At the GGA-PBEsol level, the (001) surface of YNi2Zn4 [P42/mnm] (10.1 Å film) shows a theoretical band gap of 0.00 eV.
According to HSE, N2H8PdBr6 [Fm-3m] has a theoretical band gap of 1.18 eV.
According to GGA-PBEsol, the Cr2La3N6 (101) surface [I4/mmm] (7.5 Å thin film) has a theoretical band gap of 0.00 eV.
At the HSE level, VCo3 [P63/mmc] (-3% biaxial strain in the (10-10) plane, other dimensions held) shows a theoretical band gap of 0.00 eV.